Simulation summary

When the Ti-Ni-In-Ga compound Ti₂Ni₄InGa (P4/mmm, tetragonal) is calculated with AM05, the unit-cell volume is 105.6 Å³, the number of formula units Z is 1 and the volume per atom is 13.20 Å³.